P63/mmc Tm(10-11) on Pmc21 AlInN2(010) [wurtzite (10-10)] by r2SCAN+rVV10 -> shortest distance across 2.31 Å, interface dipole -0.37 eV
P4/nmm LaCuOS (001) covered by P6_3/mmc Tl (10-10) by r2SCAN+rVV10 -> shortest distance across 2.63 Å, interface dipole -0.387 eV
P-4m2 InGaSb2 (100) [zincblende (110)] covered by P2_13 CoSi (110) by r2SCAN+rVV10 -> shortest distance across 2.55 Å, interface dipole 0.920 eV
I-42d CuBSe2 (110) covered by Pnma Ni2Si (001) by r2SCAN+rVV10 -> shortest distance across 1.98 Å, interface dipole 0.03 eV
C2/c YNbO4 (22-1) covered by Pm-3m RuAl (111) by r2SCAN+rVV10 -> shortest distance across 1.76 Å, interface dipole 0.0831 eV
Fd-3m La2Hf2O7 (110) covered by I4/mmm VNi3 (101) by r2SCAN+rVV10 -> shortest distance across 1.83 Å, interface dipole 1.27 eV
Pn-3m SiC2N4(111) on R-3m MgB9N(0001) by r2SCAN+rVV10 -> shortest distance across 1.64 Å
Fm-3m BaF2 (110) covered by P6_3/mmc Ru (10-10) by r2SCAN+rVV10 -> shortest distance across 2.29 Å, interface dipole 2.82 eV
Fm-3m Li3Sb (111) covered by P6_3/mmc Ti2AlN (0001) by r2SCAN+rVV10 -> shortest distance across 2.76 Å, interface dipole 2.91 eV
Cmme Pb2OClF (001) covered by Fm-3m VH2 (110) by r2SCAN+rVV10 -> shortest distance across 1.97 Å, interface dipole -0.31 eV
P2_1/c HfO2 (111) covered by Pm-3m SrHg (100) by r2SCAN+rVV10 -> shortest distance across 2.37 Å, interface dipole -0.15 eV
Pnma GdGaO3 (110) covered by I4/mcm TiSb2 (112) by r2SCAN+rVV10 -> shortest distance across 1.88 Å, interface dipole 1.79 eV